{"formula": "amorphous indium tin gallium oxide (Sn/(In+Sn+Ga) = 0.32, Ga/(In+Sn+Ga) = 0.17)", "xc": "r2SCAN with HSE06's shift", "remark": "a learned potential made the glass", "refractive index at 633 nm": 2.071}
{"formula": "amorphous Ga77Al23 oxide", "xc": "r2SCAN with HSE06's shift", "remark": "a learned potential made the glass", "refractive index at 633 nm": 1.845}